Computed values

compound; symmetry; theory; result
As2Cd6Cu12S12Si5Te11; P1, no. 1; r2SCANh; "unit cell volume 1109 Å³; number of atoms in the cell 48"
germanium(II) selenide (GeSe); I4/m, no. 87; optPBE-vdW; unit cell volume (16 atoms) 480.2 Å³
ordered TiTa2.5Nb0.5; I4/mmm, no. 139; PET-OMAD-S (machine-learned potential); "unit cell volume 276.2 Å³; number of atoms in the cell 16"
B2NTi4; Pmn2_1, no. 31; r²SCAN; "unit cell volume 158.8 Å³; number of formula units Z 2"
HgBe2S3; P63mc; PBE; "unit cell volume 215.8 Å³; number of atoms in the cell 12"
Hg4SSe2Te; R3m; PBEsol+D3(BJ); "unit cell volume (hexagonal axes) 690.4 Å³; number of formula units Z 3; volume per atom 28.77 Å³"
YMnB; Cmcm; r2SCAN+rVV10; unit cell volume (12 atoms) 203.5 Å³
C6Lu5Sc3; P1, no. 1; HSE06; "unit cell volume (Z = 1) 209.8 Å³; volume per atom 14.98 Å³"